DFT results

Ge$_{2}$O$_{3}$ [R$\bar{3}$]
functional: r2SCAN+rVV10
energy above hull: 105 meV/atom
cohesive energy: 4.94 eV/atom
density: 4.86 g/cm³

BaSrTcO$_{4}$ [I4mm]
functional: DFT (r2SCAN)
energy above hull: 13 meV/atom
cohesive energy: 5.65 eV/atom
density: 6.22 g/cm³